Crystal; Space group; Functional; Result
FeAgZn4; P4/mmm, tetragonal; r2SCAN; "interband ε2 (0.5 eV) 36; interband ε2 (0.75 eV) 22; interband ε2 (1 eV) 19; interband ε2 (1.25 eV) 24; interband ε2 (1.5 eV) 25; interband ε2 (2 eV) 19"
Mg6Rh5Ir; Immm, orthorhombic; r2SCAN; "interband ε2 (3 eV) 8.5; interband ε2 (5 eV) 5.5"